Calculated properties

Calculations on Zr2TaC2 [C2/c] with PBEsol yield a magnetic moment of 0.00 μB/formula unit. Calculations on Ca2HgAs2 [Cmc21] with HSE06 yield a magnetic moment of 0.00 μB/formula unit. With r2SCAN+rVV10, we obtain for NaCd2InTe4 [I-4] a magnetic moment of 0.00 μB/formula unit. Calculations on FeCrTeO6 [P42nm] with r2SCAN+U yield a magnetic moment of 2.00 μB/formula unit. Calculations on Sr6FeRu2O12 [C2/m] with r2SCAN+U yield a magnetic moment of 10.00 μB/formula unit. With r²SCAN, we obtain for VNiPd6 [Pm] a magnetic moment of 0.33 μB/formula unit. With r2SCAN+rVV10, we obtain for CaNiSi2 [Cmcm] a magnetic moment of 0.00 μB/formula unit. Calculations on SrV10O15 [Cmce] with r²SCAN (remark: other calculations of this phase find no net moment) yield a magnetic moment of 14.00 μB/formula unit. Calculations on Rh2Ni3 [I4/mmm] with PBEsol+SOC yield a magnetic moment of 3.09 μB/formula unit. Calculations on Si2B3ON5 [Cm] with r²SCAN yield a magnetic moment of 0.00 μB/formula unit. Calculations on SrMnPb2 [I4/mmm] with PBE (remark: not the ground state) yield a magnetic moment of 3.72 μB/formula unit. Calculations on Ca2NCl [R-3m] with HSE06 yield a magnetic moment of 0.00 μB/formula unit.